r2SCAN predicts that V6MoRu5 in Cmmm has a DOS(E<sub>F</sub>) of 0.91 per eV per atom.
r2SCAN+rVV10 gives FrKSb<sub>3</sub> in Fmmm a ħω_p of 0.32 eV, an rms Fermi velocity ⟨v_F²⟩^(1/2) of 2.49 ×10⁵ m/s, a lowest plasma frequency ω<sub>p</sub> of 0.16 eV, a largest principal plasma frequency of 0.49 eV and a best-axis ρλ of 604 ×10⁻¹⁶ Ω m².
r2SCAN gives Zn<sub>4</sub>InSn in F-43m an ε″ (interband, 0.5 eV) of 174, an ε″ (interband, 0.75 eV) of 64, an ε″ (interband, 1 eV) of 96, an ε″ (interband, 1.25 eV) of 44, an ε″ (interband, 1.5 eV) of 29 and an ε″ (interband, 2 eV) of 11.
r2SCAN predicts that CaBiSeS in R3m has a heat of formation of -1.06 eV/atom.